DFT results

delafossite copper scandium oxide in R-3m (temperature: 300) was studied in r2SCAN+U, where its share of the heat-carrying phonons' scattering that is by four-phonon collisions at 300 K by the Boltzmann equation in r2SCAN+U equals 17.1 %, its free path beyond which half of the heat is carried at 300 K by the Boltzmann equation in r2SCAN+U equals 77.5 nm and its rise in the lattice thermal conductivity in r2SCAN+U at 300 K with one isotope of each element equals 2.1 %.